First-principles data

PbFe2HfO6 (Pmn21), (010) surface, 11.1 Å film
functional: MS-B86bl
remark: not the ground state
surface electron affinity (EA): 4.63 eV

BiSbSe2Te (P21/m), two-dimensional crystal, 1-layer
functional: rVV10
surface electron affinity (EA): 5.00 eV

Sn2SSe3 (Pmn21), two-dimensional crystal, 2-layer-thick film
functional: r2SCAN+D3(BJ)
remark: doubtful
surface electron affinity (EA): 5.22 eV

LaBiO2Se (P21/m), (110) surface, 10.3 Å film
functional: HSE
surface electron affinity (EA): 2.70 eV

K2SCl6 (C2/m), (001) surface plane, 11.1 Å thin film
functional: HSE
surface electron affinity (EA): 3.66 eV

potassium scandium ruthenium oxide (KScRu2O6) (Imm2), (100) surface plane, 5.6 Å thin film
functional: HSEsol
remark: doubtful: this k-mesh is coarse for a metal
surface electron affinity (EA): 3.28 eV

dicalcium diborate (P212121), (100) surface plane, top layer CaO2 (out of Ca2BO4), then B, half a layer of O, BO (out of Ca2BO4), Ca2O3 (out of Ca2BO4), B, half a layer of O, CaBO2 (out of Ca2BO4) and Ca2BO4, from the bulk band edges
functional: r²SCAN
surface electron affinity (EA): 0.41 eV

MgNiSnO4 (Imma), (101) surface, ending in half a plane of Ni over Mg, from the bulk band edges
functional: HSE
surface electron affinity (EA): 1.84 eV

In3PSb2 (Cm), (010) surface plane, 6.7 Å thin film
functional: GGA-PBEsol
surface electron affinity (EA): 4.50 eV

barium fluorapatite (Ba5(PO4)3F), (11-20) surface plane, top layer half a layer of Ba4F2, then O, from the bulk band edges
functional: r²SCAN
surface electron affinity (EA): -0.47 eV

magnesium bismuth oxide (MgBi2O4) (C2/m), (010) surface plane, 8.4 Å thin film
functional: r²SCAN
surface electron affinity (EA): 2.85 eV

rubidium selenide (Rb2Se2) (P-62m), (10-10) surface plane, top layer Rb, then 2 Se, Rb and Rb2Se2, from the bulk band edges
functional: r2SCAN+rVV10
surface electron affinity (EA): 2.58 eV

silver copper iron fluoride (Ag2CuFeF7) (C2/c), (11-1) surface plane, top layer 2 F, then F, from the bulk band edges
functional: r2SCAN+U
surface electron affinity (EA): 5.29 eV

Li5TaO5 (C2/m), (110) surface, ending in half a plane of O over Li, from the bulk band edges
functional: r²SCAN
surface electron affinity (EA): 1.66 eV

CaZrTeO6 (P-31c), (0001) surface, ending in half a plane of Ca over 3 O, from the bulk band edges
functional: HSE
surface electron affinity (EA): 2.13 eV

Wadsley–Roth Nb12WO33, (001) surface plane, top layer half a layer of O, then O and Nb, from the bulk band edges
functional: HSE
surface electron affinity (EA): 5.11 eV

C2H10F10N2Np2 (C2/c), (10-1) surface plane, top layer F (out of H2F), then F, 2 H (out of H2F) and F, from the bulk band edges
functional: r2SCAN+rVV10
surface electron affinity (EA): 4.82 eV

beta-bismuth(III) fluoride, (100) surface plane, 16.3 Å thin film
functional: r²SCAN
surface electron affinity (EA): 2.74 eV

CuPS3 (P42/mnm), (100) surface plane, top layer 2 S, then S, from the bulk band edges
functional: r²SCAN
surface electron affinity (EA): 4.12 eV

AgCoPO4 (P-1), (100) surface plane, top layer O, then O and AgP, from the bulk band edges
functional: r2SCAN+U
surface electron affinity (EA): 4.31 eV

LuVO3 perovskite, (100) surface plane, 11.1 Å thin film
functional: r²SCAN
surface electron affinity (EA): 3.30 eV

ZnFe2(AsO4)2(OH)2 (P21/c), (001) surface plane, top layer O, then half a layer of Fe2O2 and AsO, from the bulk band edges
functional: HSE
surface electron affinity (EA): 4.00 eV

Li3BrI2 (Imm2), (010) surface plane, 13.1 Å thin film
functional: GGA-PBEsol
surface electron affinity (EA): 2.41 eV

gallium monosulfide (R-3m), (0001) surface plane, top layer S, then Ga, from the bulk band edges
functional: r2SCAN+rVV10
surface electron affinity (EA): 3.81 eV

In4GaAs4Sb (Cm), (010) surface, 8.6 Å film
functional: HSE
surface electron affinity (EA): 3.72 eV

In3AsS3 (Cm), (010) surface plane, 4.0 Å thin film
functional: LDA
remark: doubtful
surface electron affinity (EA): 4.60 eV

ZrSSe (Pnma), (010) surface plane, 3.8 Å thin film
functional: HSE
surface electron affinity (EA): 4.28 eV

silver copper fluoride (AgCuF3) (Pnma), (100) surface plane, 8.3 Å thin film
functional: HSE
remark: doubtful
surface electron affinity (EA): 4.69 eV

InNbO4 (P2/c), (010) surface, ending in 2 O over In, from the bulk band edges
functional: r²SCAN
surface electron affinity (EA): 3.43 eV

C2H4O6P2Sn2 (P21/c), (11-1) surface, ending in Sn (out of SnC) over O, O, half a plane of O, P, HO, Sn, H, H2PO2, C (out of SnC) and C, from the bulk band edges
functional: HSE
surface electron affinity (EA): 2.09 eV

Ge3Te2Se (P3m1), (10-10) surface plane, top layer GeSe, then GeTe, from the bulk band edges
functional: HSE
surface electron affinity (EA): 4.05 eV

WMoSeTe3, S incorporated on the Te sublattice (S_Te) (site 1 of 3) in a sheet, 1 out of 18
functional: revTPSS
remark: doubtful
electron affinity (EA): 3.97 eV